{"compound": "TaPdPt2(001) surface", "space_group": "Pmmn", "method": "RPBE", "remark": "on (001), next to Ta", "barrier to splitting gaseous H2 in RPBE [eV]": 0.29, "transition-state energy for splitting H2 in RPBE [eV]": 0.29}